First-principles data

When hexagonal B2 Ru3 Tb1 [P6/mmm] is calculated with r2SCAN, the superconducting gap without 4f moments is 0.50 meV, the gap spread without 4f moments is 110 %, the London penetration depth without 4f moments is 56 nm, the coherence length without 4f moments is 110 nm, the Sommerfeld coefficient with phonon enhancement is 14 mJ/(K² mol of formula units) and the states of both spins at Fermi level is 0.58 per eV per atom.